* hexagonal rubidium hexafluorotitanate in P63mc, #186, conduction electrons: HSE06 + spin-orbit coupling (remark: The electrons are so heavy that they may hop rather than move in bands, which the calculation assumes) Seebeck coefficient (1e+18 cm⁻³ doping, 300 K) -899 uV/K, Seebeck coefficient (1e+19 cm⁻³ doping, 300 K) -701 uV/K, Seebeck coefficient (1e+20 cm⁻³ doping, 300 K) -502 uV/K, Seebeck coefficient (1e+21 cm⁻³ doping, 300 K) -302 uV/K
* hexagonal lanthanum oxide, hydrogen–aluminum defect pair (H_{i}–Al_{La}): HSE E_bind (positive means attraction) for (Al_{La}-H_{i})^• from Al_{La}^× + H_{i}^• 0.85 eV, E_bind (positive means attraction) for (Al_{La}-H_{i})′ from Al_{La}^× + H_{i}′ 0.31 eV
* La3Mo4O16F in P-1, F vacancy: r2SCAN with HSE06 band edges free-to-bound emission linewidth at 300 K (hole capture in charge state 0) 0.76 eV
* trigonal calcium iodide in P-3m1, #164: DFT-LDA enthalpy of formation -1.6 eV atom⁻¹ [lab value: formation enthalpy -127.8 kcal/mol]